DFT results

crystal	symmetry	theory	remark	result
Ba6Cu2AuBi3	Immm, orthorhombic	HSE	-	cell volume V 877.1 Å³; number of formula units Z 2
Mg4Si2O7F2	Imm2	r2SCAN+rVV10	-	cell volume V (30 atoms) 458.1 Å³; volume per atom 15.27 Å³
MgNiSi	P4/nmm	r²SCAN	-	cell volume V 89.40 Å³; number of formula units Z 2
Cr2MoO6	Pbcn, orthorhombic	r²SCAN	-	cell volume V (Z = 4) 368.6 Å³; volume per atom 10.24 Å³
K2MnCr2Te5	P3m1, trigonal	r2SCAN+rVV10	-	cell volume V 294.9 Å³; number of atoms in the cell 10
HfSi2	P6222	r²SCAN	-	cell volume V 144.0 Å³; number of atoms in the cell 9; volume per atom 16.00 Å³
MgLaPd	P-62m, hexagonal	PET-OMat-S (machine-learned potential)	-	cell volume V (9 atoms) 218.4 Å³
YPdAs	P-6m2, hexagonal	optB88-vdW	-	cell volume V (3 atoms) 61.76 Å³; volume per atom 20.59 Å³
Fe3Co2Ni	P4/mmm, tetragonal	EAM (force field)	-	cell volume V (Z = 1) 68.55 Å³; volume per atom 11.42 Å³
cubic double perovskite strontium zinc tungstate	-	PET-OMat-S (machine-learned potential)	-	cell volume V (40 atoms) 525.0 Å³; volume per atom 13.12 Å³
Zr3Mo2CrN6	P3m1, trigonal	GGA-PBEsol	not the ground state	cell volume V (12 atoms) 128.4 Å³
C6H6N4O2	P-1, triclinic	PET-OMat-S+D3(BJ) (machine-learned potential)	-	cell volume V (36 atoms) 332.1 Å³
Sn3GeO8	I-42m	GGA-PBEsol	-	cell volume V 266.7 Å³; number of formula units Z 2; volume per atom 11.11 Å³
Zr3Pd4Ge4	Immm, orthorhombic	r²SCAN	-	cell volume V 374.7 Å³; number of atoms in the cell 22; volume per atom 17.03 Å³
TiMn5Sn2	Amm2, orthorhombic	PET-OMat-S (machine-learned potential)	-	cell volume V 233.0 Å³; number of atoms in the cell 16
Li2BaSnO4	I-42m, tetragonal	r²SCAN	-	cell volume V 224.3 Å³; number of atoms in the cell 16